With r²SCAN, we obtain for marcasite-type RuAs2 (space group Pnnm) a specific heat at 300 K of 0.276 J/(g K). Calculations on positive charge carriers (holes) in Ca₃Te₂Se (space group Immm, no. 71) with HSE06 + SOC yield a Seebeck coefficient at 300 K (doping 1e+18 per cm³) of 378 μV/K, a Seebeck coefficient at 300 K (doping 1e+19 per cm³) of 194 μV/K, a Seebeck coefficient at 300 K (doping 1e+20 per cm³) of 82 μV/K and a Seebeck coefficient at 300 K (doping 1e+21 per cm³) of 26 μV/K. With PBEsol + SOC, we obtain for hafnium zirconium nitride (Hf₂ZrN) (space group Cmmm, no. 65) a superconducting temperature at other mu star (0.10) of 0.00 K and a superconducting temperature at other mu star (0.16) of 0.00 K. With r²SCAN with HSE06 band edges, we obtain for a vacancy on the Zn sublattice (V_Zn) in 6H-ZnS (space group P6₃mc, no. 186) (Wyckoff position 2b at (1/3, 2/3, 0.83)) (remark: further charges may be stable) a transition level above valence band (-1/-2) of 1.21 eV and a transition level below conduction band (-1/-2) of 2.18 eV.